{"formula": "Te2O5", "sg": "No. 4", "xc": "DFT (r2SCAN)", "isochoric heat capacity (50 K) [J/(mol K)]": 19.6, "isochoric heat capacity (100 K) [J/(mol K)]": 52.5, "isochoric heat capacity (200 K) [J/(mol K)]": 100.8, "isochoric heat capacity (298 K) [J/(mol K)]": 128.8, "isochoric heat capacity (600 K) [J/(mol K)]": 159.6, "isochoric heat capacity (1000 K) [J/(mol K)]": 168.7}
{"formula": "YAu2Si2", "sg": "No. 139", "xc": "DFT (r2SCAN)", "isochoric heat capacity (50 K) [J/(mol K)]": 49.5, "isochoric heat capacity (100 K) [J/(mol K)]": 80.5, "isochoric heat capacity (200 K) [J/(mol K)]": 107.0, "isochoric heat capacity (298 K) [J/(mol K)]": 115.5, "isochoric heat capacity (600 K) [J/(mol K)]": 122.5, "isochoric heat capacity (1000 K) [J/(mol K)]": 124.0}
{"formula": "CaAg2Te2", "sg": "No. 164", "xc": "r2SCAN+rVV10", "isochoric heat capacity (50 K) [J/(mol K)]": 70.0, "isochoric heat capacity (100 K) [J/(mol K)]": 104.0, "isochoric heat capacity (200 K) [J/(mol K)]": 118.5, "isochoric heat capacity (298 K) [J/(mol K)]": 122.0, "isochoric heat capacity (600 K) [J/(mol K)]": 124.0, "isochoric heat capacity (1000 K) [J/(mol K)]": 124.5}
{"formula": "LiBeBO3", "sg": "No. 2", "xc": "DFT (r2SCAN)", "isochoric heat capacity (50 K) [J/(mol K)]": 4.8, "isochoric heat capacity (100 K) [J/(mol K)]": 21.0, "isochoric heat capacity (200 K) [J/(mol K)]": 57.0, "isochoric heat capacity (298 K) [J/(mol K)]": 83.4, "isochoric heat capacity (600 K) [J/(mol K)]": 123.0, "isochoric heat capacity (1000 K) [J/(mol K)]": 138.6}